trigonal iron(III) oxide (Fe2O3) [P-3m1]
functional: r2SCAN+U
conventional cell volume: 432.4 Å³
number of atoms in the cell: 40
volume per atom: 10.81 Å³

orthorhombic LiLa4CoO8 [Cmmm]
functional: PBE+U
volume of the conventional unit cell: 369.0 Å³
number of formula units Z: 2

tetragonal Al4PAs2Sb [I-42m]
functional: r²SCAN
unit-cell volume (16 atoms): 379.7 Å³

tetragonal BaNiN [P42/mmc]
functional: r²SCAN
unit cell volume: 111.3 Å³
number of formula units Z: 2
volume per atom: 18.55 Å³

tetragonal U2SbN2 [I4/mmm]
functional: r²SCAN
unit cell volume (10 atoms): 186.7 Å³
volume per atom: 18.67 Å³

monoclinic Rb2NaPaTe4 [P2/m]
functional: r2SCAN+rVV10
unit-cell volume: 302.6 Å³
number of formula units Z: 1
volume per atom: 37.82 Å³

monoclinic Hg4Zn2SeTe5 [Cm]
functional: GGA-PBEsol
volume of the conventional unit cell (Z = 2): 750.7 Å³

trigonal AgRhIrO6 [P-31c]
functional: r²SCAN
unit cell volume: 212.2 Å³
number of formula units Z: 2
volume per atom: 11.79 Å³

monoclinic Na2Li2TaO4 [C2/m]
functional: PET-OMat-S (machine-learned potential)
cell volume: 215.8 Å³
number of formula units Z: 2

triclinic AuAg2In4 [P-1]
functional: GGA-PBEsol
unit-cell volume (7 atoms): 153.1 Å³

orthorhombic SrBe2Si2O7 [Pmn21]
functional: r²SCAN
volume of the unit cell: 255.6 Å³
number of atoms in the cell: 24
volume per atom: 10.65 Å³

monoclinic Pt2Ru2GeSi3 [Pm]
functional: GGA-PBEsol
conventional cell volume: 115.8 Å³
number of formula units Z: 1